First-principles data

1. NiSb$_2$ (101)/RbIO$_3$ (11$\bar{2}$0) interface: r2SCAN+rVV10 (remark: this method failed a lab check: work of separation) work of separation 0.33 J/m²
2. Zn$_2$SiO$_4$ (11$\bar{2}$0)/ZnTiO$_3$ (10$\bar{1}$4) interface: r2SCAN+rVV10 work of separation 1.57 J/m², shortest distance across 1.90 Å, interface dipole 0.57 eV
3. Pd (111)/ZrSiO$_4$ (101) stack: r2SCAN+rVV10 (remark: this method failed a lab check: a work of adhesion's change between two substrates) work of separation 1.24 J/m², work of adhesion (at most twice the metal's surface energy) 1.24 J/m², contact angle 110 degrees
4. NbAs (101)/YInO$_3$ (11$\bar{2}$0) interface: r2SCAN+rVV10 (remark: this method failed a lab check: work of separation) work of separation 1.80 J/m²
5. Cmcm ZrSi2(010) on Pm-3m Pd3Sn(100): r2SCAN+rVV10 work of separation 4.43 J/m², shortest distance across 2.31 Å, contact potential -0.63 eV
6. trigonal La$_2$O$_3$ (0001)/rhombohedral InSe (0001) interface: r2SCAN+rVV10 work of separation 0.419 J/m², shortest distance across 3.37 Å, interface dipole 0.0801 eV
7. P63/mmc Tb(0001) on Fm-3m PbSe(100): r2SCAN+rVV10 (remark: this method failed a lab check: work of separation) work of separation 2.13 J/m²
8. R-3m Bi2Te2Se(0001) on F-43m ZnTe(111)B: r2SCAN+rVV10 work of separation 0.35 J/m², shortest distance across 2.57 Å
9. Sb$_2$S$_3$ (100)/TlF (100) interface: r2SCAN+rVV10 work of separation 0.24 J/m², shortest distance across 3.40 Å, interface dipole 0.05 eV
10. CaS (100)/CaAgP (10$\bar{1}$0) interface: r2SCAN+rVV10 work of separation 0.947 J/m², shortest distance across 2.78 Å, interface dipole -1.08 eV
11. cubic CdSe (110)/Lu$_2$Sn$_2$O$_7$ (110) interface: r2SCAN+rVV10 work of separation 0.64 J/m², shortest distance across 2.25 Å, interface dipole 0.58 eV
12. NdSe (100)/ScS (100) interface: r2SCAN+rVV10 work of separation 0.646 J/m², shortest distance across 2.89 Å, contact potential 0.0444 eV
13. CaCrO$_4$ (110)/4H SiC (10$\bar{1}$0) interface: r2SCAN+rVV10 work of separation 1.93 J/m², shortest distance across 1.57 Å, interface dipole 0.0672 eV
14. VH$_2$ (111)/Cu$_2$SiSe$_3$ (010) interface: r2SCAN+rVV10 (remark: this method failed a lab check: work of separation) work of separation 0.935 J/m²
15. TaFe$_2$Te$_2$ homobilayer: r2SCAN+rVV10 (remark: this method failed a lab check: work of separation) work of separation 0.37 J/m²
16. TaIr$_3$ (100)/NaCl (100) interface: r2SCAN+rVV10 (remark: this method failed a lab check: work of separation) work of separation 0.98 J/m²
17. P-4m2 InGaSb2(100) [zincblende (110)] on I41/a ZrGeO4(112): r2SCAN+rVV10 work of separation 1.01 J/m², shortest distance across 1.86 Å, interface dipole -0.74 eV
18. Sc (0001)/Nb$_2$C (01$\bar{1}$1) stack: r2SCAN+rVV10 work of separation 3.57 J/m², work of adhesion (at most twice the metal's surface energy) 3.00 J/m², contact angle 0 degrees, spacing 2.30 Å
19. Fm-3m CaF2(110) on C2/m AlNbO4(20-1): r2SCAN+rVV10 work of separation 0.404 J/m², shortest distance across 2.25 Å, interface dipole -1.40 eV
20. Pmc21 ScAlN2(010) [wurtzite (10-10)] on R-3m YOF(0001): r2SCAN+rVV10 work of separation 0.917 J/m², shortest distance across 2.24 Å, interface dipole 0.0618 eV
21. C2/m Al2O3(100) on Pnma PrScO3(101): r2SCAN+rVV10 work of separation 1.71 J/m², shortest distance across 1.88 Å, interface dipole 1.50 eV
22. Pnnm CuSe2(010) on R-3m CaGa2As2(10-14): r2SCAN+rVV10 (remark: this method failed a lab check: work of separation) work of separation 0.74 J/m²
23. rhombohedral LaAlO$_3$ (10$\bar{1}$4)/LaGaO$_3$ (001) interface: r2SCAN+rVV10 work of separation 3.53 J/m², shortest distance across 1.90 Å, interface dipole -0.144 eV
24. BaSe$_3$ (100)/RbSmO$_2$ (0001) interface: r2SCAN+rVV10 work of separation 0.247 J/m², shortest distance across 3.40 Å, interface dipole 2.62 eV
25. Pm-3m LaPb3(110) on Fddd Sc2Se3(001): r2SCAN+rVV10 (remark: this method failed a lab check: work of separation) work of separation 0.90 J/m²
26. Fm-3m HoS(100) on P4/nmm WO3(001): r2SCAN+rVV10 (remark: this method failed a lab check: work of separation) work of separation 1.87 J/m²
27. Ta$_2$Ni (101)/TiN (100) interface: r2SCAN+rVV10 work of separation 3.32 J/m², shortest distance across 1.96 Å, contact potential 1.60 eV
28. Al (110)/HfTe$_5$ (010) interface: r2SCAN+rVV10 work of separation 0.452 J/m², shortest distance across 2.69 Å, contact potential -0.426 eV
29. Fe (110)/Si$_2$CN$_4$ (100) interface: r2SCAN+rVV10 (remark: this method failed a lab check: work of separation) work of separation 1.95 J/m²
30. Hf (0001)/tetragonal HfO$_2$ (101) interface: r2SCAN+rVV10 (remark: this method failed a lab check: work of separation) work of separation 2.26 J/m²
31. SrO (100)/CuInSe$_2$ (103) interface: r2SCAN+rVV10 work of separation 0.520 J/m², shortest distance across 1.86 Å, interface dipole -1.78 eV
32. Ba$_2$Nb$_5$O$_9$ (001)/CuAu$_3$ (100) interface: r2SCAN+rVV10 work of separation 1.82 J/m², shortest distance across 3.49 Å, contact potential -2.71 eV